DFT results

K2SrP4O12 [I-4, #82], antisite K on the Sr sublattice, defect formation energy minimized over growth conditions
functional: r2SCAN with HSE06 band edges
remark: further charges may be stable
midgap formation energy: -0.73 eV

tetragonal scheelite BiVO4, F substituting for O, defect formation energy minimized over growth conditions
functional: r2SCAN with HSE06 band edges
remark: further charges may be stable
midgap formation energy: -0.16 eV

CuInGeSe4 [I-4, #82], H interstitial, defect formation energy minimized over growth conditions
functional: r2SCAN+rVV10 with HSE06 band edges
midgap formation energy: 1.50 eV

Lu3B5O12 [Pmna], N on O's site, site 4g at 0.25 0.66 0.25, in the growth that favours it most
functional: r2SCAN with HSE06 band edges
remark: further charges may be stable
midgap formation energy: 1.35 eV

Lu3Ga5O12 [Ia-3d, #230], antisite Lu on the Ga sublattice, 16a site at x = 0, y = 0, z = 0, growth conditions giving the lowest defect formation energy
functional: r2SCAN with HSE06 band edges
remark: further charges may be stable
midgap formation energy: 0.69 eV

PtS [P42/m, #84], O substituting for S, defect formation energy minimized over growth conditions
functional: r2SCAN with HSE06 band edges
midgap formation energy: 0.90 eV

Cu2CdGeSe2S2 [Fmm2], N on S's site, in the growth that favours it most
functional: r2SCAN with HSE06 band edges
midgap formation energy: 2.62 eV

LiAlGe [F-43m, #216], Al vacancy, defect formation energy minimized over growth conditions
functional: r2SCAN with HSE06 band edges
remark: further charges may be stable
midgap formation energy: 2.22 eV

(NH4)2Mg3(SO4)3(OH)2·2H2O [Cmc21], O vacancy, site 8b at 0.12 0.23 0.65, in equilibrium with the phases into which the crystal would decompose
functional: r2SCAN+rVV10 with HSE06 band edges
remark: further charges may be stable
midgap formation energy: 1.46 eV

CaMgGe [Pnma, #62], Co substituting for Mg, defect formation energy minimized over growth conditions
functional: r2SCAN with HSE06 band edges
remark: further charges may be stable
midgap formation energy: 0.89 eV

delafossite AgInO2, antisite In on the Ag sublattice, μ_i fixed by the host's decomposition phases
functional: r2SCAN with HSE06 band edges
remark: further charges may be stable
midgap formation energy: 2.61 eV

InGaS3 [Cmc21], Sn on In's site, in the growth that favours it most
functional: r2SCAN+rVV10 with HSE06 band edges
midgap formation energy: 0.13 eV

SrWON2 [P1, #1], S substituting for N, 1a site (0.26, 0.71, 0.74), in equilibrium with the host's decomposition products
functional: r2SCAN with HSE06 band edges
remark: further charges may be stable
midgap formation energy: 2.33 eV

2H-CuInO2, In self-interstitial, defect formation energy minimized over growth conditions
functional: r2SCAN with HSE06 band edges
remark: further charges may be stable
midgap formation energy: 3.55 eV

Ba2LaSbO6 [R-3], interstitial H, in the growth that favours it most
functional: r2SCAN with HSE06 band edges
midgap formation energy: 1.28 eV

Li2TaNbO6 [R3, #146], O vacancy, 9b site (0.05, 0.34, 0.78), under growth conditions most favorable to the defect
functional: r2SCAN with HSE06 band edges
remark: further charges may be stable
midgap formation energy: -0.38 eV

BiRhSe [P213, #198], F substituting for Se, defect formation energy minimized over growth conditions
functional: r2SCAN with HSE06 band edges
remark: further charges may be stable
midgap formation energy: 1.39 eV

Cu3In2GaSe6 [C2], Sn on In's site, site 2b at 0 0.75 0.5, in the growth that favours it most
functional: r2SCAN with HSE06 band edges
midgap formation energy: 0.23 eV

YIn3S6 [P21/m, #11], S vacancy, Wyckoff site 2e at 0.1, 0.25, 0.45, growth conditions giving the lowest defect formation energy
functional: r2SCAN with HSE06 band edges
remark: further charges may be stable
midgap formation energy: 0.41 eV

K2LiAlH6 [R-3m, #166], antisite Li on the K sublattice, Wyckoff 6c, x = 0, y = 0, z = 0.29, at equilibrium with the competing phases the host would decompose into
functional: r2SCAN with HSE06 band edges
midgap formation energy: 1.17 eV

Ba2HfSe2S2 [I4/mmm], Al on Hf's site, in the growth that favours it most
functional: r2SCAN+rVV10 with HSE06 band edges
remark: further charges may be stable
midgap formation energy: 0.85 eV

La2Ta3O8S2 [Pnnm, #58], Cl substituting for O, lattice site 8h, frac. coords 0.06 0.4 0.26, in the growth limit where the defect forms most readily
functional: r2SCAN with HSE06 band edges
remark: further charges may be stable
midgap formation energy: 2.34 eV

SnO [Pmn21, #31], Sb substituting for Sn, defect formation energy minimized over growth conditions
functional: r2SCAN+rVV10 with HSE06 band edges
remark: further charges may be stable
midgap formation energy: 0.80 eV

NaAlSiO4 [Pca21, #29], P substituting for Si, 4a site at x = 0.03, y = 0.44, z = 0.62, growth conditions giving the lowest defect formation energy
functional: r2SCAN with HSE06 band edges
remark: further charges may be stable
midgap formation energy: -0.30 eV